Simulation summary

ZnCd4MgS6 (space group P3m1, no. 156); r2SCAN meta-GGA; cell volume V (12 atoms) 287.4 Å³; volume per atom 23.95 Å³
rhombohedral TiBaO3; mBEEF; conventional cell volume (hexagonal axes) 197.4 Å³; number of atoms in the cell 15
K4OI2 (space group I4/mmm, no. 139); PET-OMAD-S (machine-learned potential); unit-cell volume (14 atoms) 474.7 Å³; volume per atom 33.91 Å³
Ir2Mo (space group I4_1/amd, no. 141); SevenNet-l3i5 (machine-learned potential); unit cell volume 357.4 Å³; number of formula units Z 8; volume per atom 14.89 Å³
ThSiI (space group P-3m1, no. 164); r2SCAN+rVV10; volume of the conventional unit cell 177.1 Å³; number of formula units Z 2
PdFe (space group P6_3/mmc, no. 194); MEAM (force field); unit cell volume 54.59 Å³; number of atoms in the cell 4
YLa3O (space group Pm-3m, no. 221); sX-LDA; cell volume (Z = 1) 134.7 Å³
AlPd3Sr2Ge4 (space group P-4m2, no. 115); r2SCAN meta-GGA; conventional cell volume 199.0 Å³; number of formula units Z 1
ZrK4Se4 (space group P4_2/nmc, no. 137); r2SCAN+rVV10; volume of the unit cell (Z = 2) 617.6 Å³; volume per atom 34.31 Å³
LuYH4S4Cl2 (space group Pm, no. 6); DFT (PBEsol); volume of the unit cell (Z = 1) 210.6 Å³
Hg2SiTe4 (space group I-4, no. 82); r2SCAN+rVV10; cell volume (14 atoms) 448.7 Å³; volume per atom 32.05 Å³
AgNa2KBr4 (space group I-4m2, no. 119); r2SCAN+rVV10; conventional cell volume 438.9 Å³; number of atoms in the cell 16
ordered Rb0.5K0.5SrSb (space group P4mm, no. 99); DFT (PBEsol); cell volume V (6 atoms) 261.0 Å³
K3PS3 (space group R3m, no. 160); AM05; unit cell volume (hexagonal axes, 21 atoms) 596.0 Å³
Cu2AgAsSe4 (space group I-42m, no. 121); HSE06+D3; volume of the conventional unit cell 349.4 Å³; number of atoms in the cell 16
RhB (space group P6_3/mmc, no. 194); r2SCAN meta-GGA; unit cell volume (4 atoms) 40.48 Å³